Computed values

Task: estimate the r2SCAN result for ZrTi2As (Cmcm, No. 63).
Answer: reflectance (450 nm) 49 %, reflectance (550 nm) 47 %, reflectance (633 nm) 51 % and reflectance (650 nm) 52 %